orthorhombic Fe3CaO5 in Cmcm by r2SCAN -> unit cell volume (Z = 4) 378.0 Å³, volume per atom 10.50 Å³
TiSi2C3 in I-4m2 by r2SCAN -> unit cell volume 135.1 Å³, number of formula units Z 2, volume per atom 11.26 Å³
trigonal Ga4TeSe3 in P3m1 by PBE+D3(BJ) -> unit cell volume 205.9 Å³, number of formula units Z 1, volume per atom 25.74 Å³
hexagonal AlGaN2 in P-6m2 by PBEsol -> unit cell volume 41.98 Å³, number of formula units Z 1, volume per atom 10.49 Å³
monoclinic Ti4Sb2O11 in C2/c by r2SCAN -> unit cell volume (Z = 4) 842.5 Å³, volume per atom 12.39 Å³
triclinic FePO4 in P-1 by r2SCANh -> unit cell volume 156.2 Å³, number of atoms in the cell 12, volume per atom 13.02 Å³
tetragonal CrAcO4 in I41/amd by r2SCAN+U -> unit cell volume (Z = 4) 386.4 Å³, volume per atom 16.10 Å³
trigonal TiO2 in P-3m1 by r2SCAN+U -> unit cell volume 36.69 Å³, number of formula units Z 1